First-principles data

formula, space group, functional, reflectivity (450 nm) [%], reflectivity (550 nm) [%], reflectivity (633 nm) [%], reflectivity (650 nm) [%]
Ag2CuSnS4, I-4, r2SCAN, 18, 21, 17, 16
BiZrS2, C2/c, r2SCAN, 35, 35, 41, 42
NdRuSi2, P21/m, r2SCAN, 41, 44, 42, 42
ScHf3Fe4, R-3m, r2SCAN, 50, 48, 56, 56